DFT results

According to PBE0, Mg replacing Al next to an Al-site vacancy (MgAl–VAl) in rhombohedral perovskite lanthanum aluminate (remark: a level of Mg_Al–v_Al may be missing) has an association energy (positive means attraction) for Mg_Al^{-} + V_Al^{3-} -> (Mg_Al–V_Al)^{4-} of -0.56 eV.
At the r2SCAN + SOC level, YCuS2 (Pnma, no. 62) shows an intrinsic σ/τ at 900 K of 9e-05 ×10¹⁸ per Ω m s.
According to r2SCAN + SOC, BiInTe2 (R3m, no. 160) (remark: The undoped crystal's own electrons and holes change the coefficient by 10 μV/K or more up to 10²⁰ per cm³ at 300 K, up to 10²⁰ at 600 K and up to 10²⁰ at 900 K, and the second set's often at heavier doping and lower temperature too. Those values hang on the overlap, and on giving electrons and holes the same relaxation time. r2SCAN can close a real gap. HSE06 gives these bands no gap) has a carrier concentration n = p in the undoped material at 300 K of 3.7e+19 cm⁻³, a carrier concentration n = p in the undoped material at 600 K of 6.1e+19 cm⁻³ and a carrier concentration n = p in the undoped material at 900 K of 1.1e+20 cm⁻³.
At the DFT (PBEsol) level, Ba2CuAsO (P21/m) shows a formation enthalpy of -1.4 eV/atom.
According to DFT (r2SCAN), TiNbC2 (R-3m) has a titanium 3d occupation number per atom of 2.7, an occupied Ti 3d band centre relative to EF of -3.64 eV, a niobium 4d occupation number per atom of 3.9, a carbon 2p occupation number per atom of 3.3 and an occupied C 2p band centre relative to EF of -3.96 eV.
At the DFT (r2SCAN) level, BaPt2Cu (R3m, no. 160) shows an interband imaginary permittivity ε″ at 0.5 eV of 33, an interband imaginary permittivity ε″ at 0.75 eV of 15, an interband imaginary permittivity ε″ at 1 eV of 14, an interband imaginary permittivity ε″ at 1.25 eV of 12, an interband imaginary permittivity ε″ at 1.5 eV of 13 and an interband imaginary permittivity ε″ at 2 eV of 12.
At the PBE+U level, Gd3AlP3 (Cmce, no. 64) shows an a-axis lattice constant of 17.57 Å, a lattice parameter b of 5.945 Å and a lattice parameter c of 11.94 Å.
At the r2SCAN+rVV10 level, InSbCl6 (P3, no. 143) shows a formation enthalpy of -1.2 eV/atom.
At the PET-OMat-S (machine-learned potential) level, lithium zinc phosphide (P4/nmm, no. 129) shows a K0 of 50 GPa.
According to DFT (PBEsol), a (20-21)-oriented Nb4BAs3 surface (P6_3/mmc, no. 194) has a surface formation energy of 2.4 J m-2.
According to r2SCAN with HSE06 band edges, interstitial Mg in normal spinel Mg2TiO4 (Fd-3m) (remark: further charges may be stable) has a charge-state transition level (2+/+) referenced to the VBM of 3.30 eV and a charge-state transition level (2+/+) under the CBM of 3.00 eV.
At the DFT (r2SCAN) level, Sc3Pt2Al (Immm, no. 71) shows an a-axis lattice constant of 3.596 Å, a lattice parameter b of 4.363 Å, a lattice parameter c of 14.52 Å, a mass density of 8.051 g cm⁻³, a mean nearest-neighbour distance of 2.713 Å and a mean Al–neighbor distance (12 nearest neighbors) of 2.968 Å.